Calculated properties

Formula	Space group	System	Functional	Remark	Result
Bi2ZrSb	Cmc21	-	SCAN	doubtful: it includes the strain energy of another functional's geometry	E_f -0.29 eV/atom
TaYGe	P4/nmm	(100) surface, 6.0 Å film	HSE06 hybrid DFT	doubtful: it includes the strain energy of another functional's geometry	specific surface energy 1.99 J m-2
NpPb2Cs3Se6	C2/m	-	HSE06 hybrid DFT	-	calculated VBM–CBM gap 0.00 eV
Pu2HgO2	I4/mmm	-	r2SCAN meta-GGA	-	Im ε_inter at ħω = 3 eV 3.0; Im ε_inter at ħω = 5 eV 5.5
InAs3O9	Cc	-	r2SCAN meta-GGA	signs depend on the cell's orientation	r23 (ionic) -0.58 pm/V; r42 (ionic) -0.27 pm/V; r33 (ionic) 0.24 pm/V; r11 (ionic) -0.40 pm/V; r13 (ionic) 0.22 pm/V; r51 (ionic) 0.14 pm/V
Li2FeHP2O8	P21	-	r²SCAN+U	-	spacing between the uppermost valence band and the next one of like spin 0.06 eV
Im-3m Li(100) on Pm-3n W(100)	-	-	r²SCAN+rVV10	-	interfacial work of separation 2.57 J m-2; minimum interfacial distance 2.61 Å; contact potential difference V_CPD -2.14 eV
BeCd4Te5	I-4	(132) surface, top layer Te, then Cd4BeTe3	r²SCAN+rVV10	-	avg. surface energy γ_s 0.40 J m-2; azimuthally averaged mean surface stress (tensile > 0) 0.3 N/m
MgBaO2	P4/nmm	native Ba interstitial (Ba_i)	DD-RSH-CAM	further charges may be stable	(+2/+1) level relative to the valence band maximum 5.22 eV; (+2/+1) level's depth below the conduction band minimum 0.45 eV
Fe2MgCsCl8	P-1	-	r²SCAN+U+rVV10	-	first-neighbor distance r(Fe–Cl) 2.17 Å; first-neighbor distance r(Mg–Cl) 2.42 Å; first-neighbor distance r(Cs–Cl) 3.40 Å
LaIrSb	I41md	-	r²SCAN+rVV10	-	electron occupation of the 5d subshell per lanthanum atom 2.0; barycentre of the filled part of the La 5d band referenced to the Fermi energy -2.60 eV; electron occupation of the 4f subshell per lanthanum atom 0.2; barycentre of the filled part of the La 4f band referenced to the Fermi energy -1.56 eV; electron occupation of the 5d subshell per iridium atom 8.2; barycentre of the filled part of the Ir 5d band referenced to the Fermi energy -2.27 eV
Mo2W3Ta2	C2/m	-	r2SCAN meta-GGA	-	density of states at the Fermi level 0.44 per eV per atom
V4Fe8Ga3Si	Pm-3m	double counting: fixed, bands: pbesol, kelvin: 600	PBEsol+DMFT at 600 K with a fixed double counting	-	magnetic-ion PDOS normalized to the total DOS at the poorer DMFT gap edge (0 when the gap is absent or determined by a wide band) 0.00 %; average long-lived magnetic moment of the Fe atoms from DMFT 0.33 μ_B
ReCa2Na3O6	C2/m	-	r2SCAN meta-GGA	-	first-neighbor distance r(Re–O) 1.97 Å; first-neighbor distance r(Ca–O) 2.32 Å; first-neighbor distance r(Na–O) 2.36 Å
Al2FeO4	Fd-3m	-	r2SCAN meta-GGA	-	maximum magnetic moment on an individual atom 3.24 μ_B; magnetization 0.00 T; energy of the lowest non-ferromagnetic order relative to the ferromagnetic state -24.6 meV per magnetic atom
B3AlN3As	Cm	-	HSE06 hybrid DFT	-	E_f -0.59 eV/atom
monoclinic Nb2CuO6	P21/c	at 600 K	r2SCAN meta-GGA	-	heat-carrier mean free path (median) 9.5 nm; κ-weighted median phonon speed 2.7 km/s; median phonon scattering time for heat-carrying modes 3.4 ps
ScY2Rb3Se6	C2/m	-	HSE06 hybrid DFT	-	calculated direct gap E_g^dir 3.16 eV; calculated E_g (with SOC) 2.45 eV; calculated E_g^dir (with SOC) 3.13 eV
AlAgCu2Sc4	R-3m	-	r2SCAN meta-GGA	-	V/N 18.4 Å³ per atom
SnGe2O4	P42/mbc	-	r2SCAN meta-GGA	-	energy separation between the two highest valence bands 0.00 eV
GaNi4Sc5	P4/mmm	-	r2SCAN meta-GGA	-	ħω_max 35 meV
MgCdO2	Cm	holes	HSE06+SOC	-	Seebeck coefficient S at T = 900 K and doping concentration 1e+18 cm⁻³ 785 μV/K; Seebeck coefficient S at T = 900 K and doping concentration 1e+19 cm⁻³ 586 μV/K; Seebeck coefficient S at T = 900 K and doping concentration 1e+20 cm⁻³ 388 μV/K; Seebeck coefficient S at T = 900 K and doping concentration 1e+21 cm⁻³ 193 μV/K
interface of Al0.125Ga0.875As0.125Sb0.875 with InAs1−xSbx (x = 0.0625) on AlSb(001)	-	-	HSE06+SOC	-	conduction band step from Al0.125Ga0.875As0.125Sb0.875 to InAs0.9375Sb0.0625 -0.766 eV; valence band step from InAs0.9375Sb0.0625 to Al0.125Ga0.875As0.125Sb0.875 0.429 eV; calculated band gap E_g of Al0.125Ga0.875As0.125Sb0.875 0.474 eV; calculated band gap E_g of InAs0.9375Sb0.0625 0.137 eV
HoNi4Al	Cmmm	-	r2SCAN meta-GGA	-	elastic shear modulus 75 GPa; E 193 GPa